{"compound": "TiTa2AgZnSn2Ge", "space_group": "Cm, No. 8", "method": "r2SCAN meta-GGA", "remark": "the magnetic order is undecided", "total magnetic moment [μB/formula unit]": 0.01}
{"compound": "Zn16VW7O32", "space_group": "C2, No. 5", "method": "r²SCANh", "net moment [μB/formula unit]": 0.00}
{"compound": "SrLaZnRuO6", "space_group": "P2_1, No. 4", "method": "r2SCAN meta-GGA", "magnetic moment per formula unit [μB]": 0.00}
{"compound": "wurtzite ZnTe", "method": "HSE06 hybrid DFT", "magnetic moment [μB per formula unit]": 0.00}